SbScSe2Te [R3m] / SevenNet-0+D3(BJ) (machine-learned potential) (remark: doubtful: it relaxed to a cell whose proportions differ from the given one's by over 8%) / cell volume (hexagonal axes) 393.1 Å³ / number of formula units Z 3
CdClF [P213] / r²SCAN / cell volume 214.2 Å³ / number of formula units Z 4
monoclinic zinc orthoborate / r²SCAN / cell volume 979.4 Å³ / number of atoms in the cell 88
Ge2Sb4Se3Te5 [R3m] / LDA / cell volume (hexagonal axes) 1182 Å³ / number of atoms in the cell 42